Computed values

## YTiIr2Al in I-4m2
r²SCAN results
volume of the unit cell: 184.2 Å³
number of atoms in the cell: 10
volume per atom: 18.42 Å³

## CdHF in F-43m
GGA-PBEsol results
volume of the unit cell (Z = 4): 148.5 Å³

## Ta3VRh4 in I4/mmm
MS1 results
volume of the unit cell: 239.4 Å³
number of atoms in the cell: 16

## MgHf2Rh3 in P4/mmm
r²SCAN results
volume of the unit cell (6 atoms): 99.48 Å³

## WPtNi2 in I-4m2
LDA results
volume of the unit cell (Z = 2): 100.0 Å³
volume per atom: 12.50 Å³

## TiHf2NbO8 in Cmm2
r²SCAN results
volume of the unit cell (Z = 2): 284.4 Å³

## Cr2Si2O7 in C2/m
r2SCAN+U results
volume of the unit cell (Z = 2): 230.6 Å³

## FrAgPaS3 in Cmcm
r2SCAN+rVV10 results
volume of the unit cell: 681.4 Å³
number of atoms in the cell: 24

## PdNi6Cu3Sn2 in P-3m1
r²SCAN results
volume of the unit cell: 151.5 Å³
number of formula units Z: 1

## L12 TaCo3 in Pm-3m
LDA results
volume of the unit cell (4 atoms): 45.14 Å³

## GdCdO2Br in P21/m
PBE+U results
volume of the unit cell: 226.4 Å³
number of formula units Z: 2

## AgRbK2Cl4 in P2/m
HSE results
volume of the unit cell (8 atoms): 253.9 Å³
volume per atom: 31.74 Å³

## Li2BiSbSe4 in P2/m
GGA-PBEsol results
volume of the unit cell (Z = 1): 183.2 Å³

## LiCa3ErO5 in P21
r²SCAN results
volume of the unit cell (Z = 2): 262.2 Å³
volume per atom: 13.11 Å³

## Ti2FeN in R-3m
r²SCAN results
volume of the unit cell (hexagonal axes, 12 atoms): 144.9 Å³

## Rb2NaFeH6 in P-3m1
SevenNet-0 (machine-learned potential) results
volume of the unit cell (Z = 1): 161.1 Å³

## BaPtSi2 in R-3m
r²SCAN results
volume of the unit cell (hexagonal axes, 12 atoms): 268.6 Å³

## RhPtAgSn in F-43m
r²SCAN results
volume of the unit cell: 262.1 Å³
number of atoms in the cell: 16

## La2Cu2Ga in Cmmm
r²SCAN results
volume of the unit cell (Z = 2): 226.1 Å³

## tungsten trioxide in Pm-3m
r²SCAN results
volume of the unit cell (Z = 1): 54.80 Å³
volume per atom: 13.70 Å³

## SnGeSi6 in P-42m
GFN1-xTB (tight binding) results
volume of the unit cell: 186.4 Å³
number of atoms in the cell: 8

## TiNb3Si2 in Fmm2
PET-OMat-S (machine-learned potential) results
volume of the unit cell: 391.5 Å³
number of atoms in the cell: 24

## Al6GaN3As4 in R3m
r2SCAN+SOC results
volume of the unit cell (hexagonal axes): 716.1 Å³
number of atoms in the cell: 42

## Mo2WAl in P4/mmm
GGA-PBEsol results
volume of the unit cell: 60.82 Å³
number of formula units Z: 1